HSE06+D3 predicts that HfSe2I2 (P-1) has a volume of 32.7 Å³ per atom.
r2SCAN gives TiV₂B₆ (P6/mmm) a shear modulus of 261 GPa, a Young's modulus of 599 GPa, a Poisson ratio of 0.15, a density of 4.95 g/cm³, a hydrostatic bulk modulus of 280 GPa and a universal anisotropy index of 0.13.